First-principles data

- Sm3SbO3 in C2/m: DFT (r2SCAN) CBM effective mass 1.80 m₀
- SrCaGe2N4 in I-4: GW (G0W0@r2SCAN) theoretical bandgap energy 4.17 eV